Simulation summary

When TiTaSi in Fmmm (partner: Cu(111), face: (1 0 0)) is calculated with r2SCAN+rVV10, the DFT (r2SCAN+rVV10) work of adhesion to the copper (111) surface is 4.03 J/m2 and the r2SCAN+rVV10 wetting ratio with Cu(111) is 1.081.